Within r²SCAN, cobalt ruthenium aluminum germanide (CoRu2Al3Ge2) (P-1, No. 2) is found to have a unit-cell volume of 228.5 Å³ and a number of formula units Z of 2. intermetallic TiNiAl5 (Cm, No. 8) was studied in MACE-MPA-0 (machine-learned potential), where its conventional cell volume equals 213.9 Å³ and its number of atoms in the cell equals 14. InB3AsSb3 (P3m1, No. 156) was studied in LDA, where its unit cell volume equals 156.3 Å³ and its number of atoms in the cell equals 8. Ta5Rh (P4/mmm) was studied in r²SCAN+D3(BJ)-ATM, where its volume of the conventional unit cell (Z = 1) equals 102.8 Å³. Within r²SCAN+rVV10, Ca3Bi2F (Pnma) is found to have a volume of the conventional unit cell of 664.3 Å³, a number of formula units Z of 4 and a volume per atom of 27.68 Å³. Within EAM (force field), intermetallic AuAl (Pm-3m, No. 221) is found to have a unit-cell volume of 35.10 Å³ and a number of formula units Z of 1. thallium scandium oxide (Tl5ScO4) (C2/m, No. 12) was studied in r²SCAN+rVV10, where its volume of the unit cell equals 856.0 Å³ and its number of atoms in the cell equals 40. Within TM, intermetallic LaFeGa5 (P4/mmm, No. 123) (remark: not the ground state; doubtful) is found to have a cell volume of 126.7 Å³ and a number of atoms in the cell of 7. lithium indium fluoride (LiIn2F7) (Cmme, No. 67) was studied in r²SCAN, where its volume of the unit cell equals 640.0 Å³ and its number of formula units Z equals 4. calcium lutetium lithium sulfide (CaLuLiS3) (C2/m, No. 12) was studied in r²SCAN+rVV10, where its cell volume (Z = 4) equals 485.5 Å³. Within LDA, lanthanum tin carbide (LaSnC) (P4/nmm, No. 129) is found to have a cell volume V (6 atoms) of 134.8 Å³. Within PBEsol, GaIn3P3Sb (Cm, No. 8) is found to have a conventional cell volume of 417.2 Å³ and a number of atoms in the cell of 16. Within WC, NaLiBa2Pd2H6 (P-3m1, No. 164) is found to have a conventional cell volume (12 atoms) of 179.2 Å³. Within r²SCAN+D3(BJ), Al2ZrO5 (Cmcm) is found to have a unit cell volume of 353.6 Å³, a number of atoms in the cell of 32 and a volume per atom of 11.05 Å³. Within r²SCAN, TaW4Ru (Cmm2) is found to have a unit cell volume (Z = 2) of 190.0 Å³. CaSiN2 (I-42d, No. 122) was studied in r²SCAN, where its conventional cell volume (Z = 4) equals 191.4 Å³ and its volume per atom equals 11.96 Å³. CoVWN4 (P1) was studied in r²SCAN, where its unit-cell volume (Z = 11) equals 1076 Å³. Within r²SCAN+D3(BJ), intermetallic VW3 (Immm, No. 71) is found to have a unit cell volume of 120.3 Å³, a number of atoms in the cell of 8 and a volume per atom of 15.04 Å³. La12PdAuIn4 (P-62m) was studied in HISS, where its unit cell volume (Z = 1) equals 590.1 Å³ and its volume per atom equals 32.78 Å³. FeAs3O9 (Cc) was studied in r²SCAN+U, where its unit cell volume equals 715.5 Å³ and its number of formula units Z equals 4. intermetallic RbNa3Hg2 (P6/mmm, No. 191) was studied in r²SCAN, where its volume of the unit cell equals 206.3 Å³ and its number of formula units Z equals 1. YSeF (P-6m2, No. 187) was studied in HSE06, where its unit cell volume equals 54.57 Å³, its number of atoms in the cell equals 3 and its volume per atom equals 18.19 Å³. Within r²SCAN, cerium nickel silicide (CeNiSi2) (Cmcm, No. 63) is found to have a volume of the conventional unit cell of 270.7 Å³ and a number of formula units Z of 4. Cs2Li4PSb (Pmm2, No. 25) was studied in r²SCAN+D4, where its cell volume (8 atoms) equals 226.3 Å³ and its volume per atom equals 28.28 Å³.